crystal & space group & functional & spin polarisation of the current [%] \\
\hline
rhombohedral Na$_4$Ce$_3$MnSe$_8$ & R$\bar{3}$m, no. 166 & r2SCAN+rVV10 & 100 \\
double perovskite La$_2$CuIrO$_6$ & P$\bar{1}$, no. 2 & r2SCAN+U & -100 \\